Calculated properties

Calculations on S2O3F2 (space group P1) with r²SCAN+D4 yield a volume of the unit cell of 105.3 Å³, a number of atoms in the cell of 7 and a volume per atom of 15.04 Å³.
With PBE+D3(BJ), we obtain for hexagonal TaReS$_4$ (space group P$\bar{6}$m2) a volume of the unit cell (6 atoms) of 107.3 Å³.